Calculated properties

DFT (r2SCAN) predicts that Mg3MoO6 (R3) has a specific heat at constant volume at 298 K of 0.692 J g⁻¹ K⁻¹.
DFT (r2SCAN) gives BaS4O13 (C2/c) a specific heat at constant volume at 298 K of 0.608 J g⁻¹ K⁻¹.
DFT (r2SCAN) predicts that SrMg2O3 (Immm) has a specific heat at constant volume at 298 K of 0.635 J g⁻¹ K⁻¹.
r2SCAN+rVV10 gives tetragonal BaGeP₂ (I4̄2d) a specific heat at constant volume at 298 K of 0.336 J g⁻¹ K⁻¹.